{"formula": "CaRh5 intermetallic", "sg": "P6/mmm", "xc": "SCAN", "remark": "doubtful: it includes the strain energy of another functional's geometry", "E_f [eV/atom]": -0.08}
{"formula": "Ta2SiC", "sg": "P6_3/mmc", "case": "using the Ta2GaC cell parameters", "xc": "HSE06 hybrid DFT", "DOS near E_F (about ±0.2 eV) [states/eV per atom]": 0.422}